Calculated properties

r²SCAN + spin-orbit coupling predicts that hole carriers in K2SrBe2F8 in R-3m (remark: The holes are so heavy that they may hop rather than move in bands, which the calculation assumes) has a maximum PF/τ at 300 K of 7.9 ×10¹⁰ W/(m K² s), a maximum PF/τ at 600 K of 9.1 ×10¹⁰ W/(m K² s) and a maximum PF/τ at 900 K of 9.9 ×10¹⁰ W/(m K² s). r²SCAN + spin-orbit coupling predicts that hole carriers in ordered Mg0.5Zn0.5Se in I-42d has a maximum PF/τ at 300 K of 8.5 ×10¹⁰ W/(m K² s), a maximum PF/τ at 600 K of 28 ×10¹⁰ W/(m K² s) and a maximum PF/τ at 900 K of 52 ×10¹⁰ W/(m K² s). HSE06 + spin-orbit coupling gives mobile electrons in ordered AgGa0.5Al0.5S2 in I-4 a maximum PF/τ at 300 K of 1.9 ×10¹⁰ W/(m K² s), a maximum PF/τ at 600 K of 5.2 ×10¹⁰ W/(m K² s) and a maximum PF/τ at 900 K of 9.3 ×10¹⁰ W/(m K² s). HSE06 + spin-orbit coupling gives hole carriers in PbZr3O8 in I-42m a maximum PF/τ at 300 K of 11 ×10¹⁰ W/(m K² s), a maximum PF/τ at 600 K of 32 ×10¹⁰ W/(m K² s) and a maximum PF/τ at 900 K of 45 ×10¹⁰ W/(m K² s). HSE06 + spin-orbit coupling predicts that hole carriers in MgHfN2 in R-3m has a maximum PF/τ at 300 K of 15 ×10¹⁰ W/(m K² s), a maximum PF/τ at 600 K of 45 ×10¹⁰ W/(m K² s) and a maximum PF/τ at 900 K of 77 ×10¹⁰ W/(m K² s). r²SCAN + spin-orbit coupling gives mobile electrons in MgCuAs in P4/nmm (remark: The undoped crystal's own electrons and holes change the coefficient by 10 μV/K or more up to 10¹⁹ per cm³ at 300 K, up to 10²⁰ at 600 K and up to 10²⁰ at 900 K, and the second set's often at heavier doping and lower temperature too. Those values, of which some even have their sign reversed, hang on the gap, and on giving electrons and holes the same relaxation time. r2SCAN usually makes a gap too narrow. HSE06 gives these bands a gap of 0.16 eV) a peak τ-scaled power factor σS²/τ at 600 K under the constraint abs(S) ≥ 100 μV K⁻¹ of 25 ×10¹⁰ W/(m K² s). HSE06 + spin-orbit coupling gives electrons in Ba2ZnF6 in I4/mmm a maximum PF/τ at 300 K of 3.1 ×10¹⁰ W/(m K² s), a maximum PF/τ at 600 K of 8.4 ×10¹⁰ W/(m K² s) and a maximum PF/τ at 900 K of 15 ×10¹⁰ W/(m K² s). r²SCAN + spin-orbit coupling predicts that holes in YOF in P21/c has a maximum PF/τ at 300 K of 47 ×10¹⁰ W/(m K² s), a maximum PF/τ at 600 K of 72 ×10¹⁰ W/(m K² s) and a maximum PF/τ at 900 K of 78 ×10¹⁰ W/(m K² s).